crystal, space group, theory, result
IrGa2, Immm, DFT (PBEsol), energy of formation -0.36 eV/atom
C₉H₉ClN₂O₂, P1̄, r²SCAN+rVV10, field gradient Vzz (Cl) 33.6 ×10²¹ V/m²; field gradient's asymmetry (Cl) 0.20; quadrupole coupling size (Cl) 66.5 MHz; highest NQR line (Cl) 33.4 MHz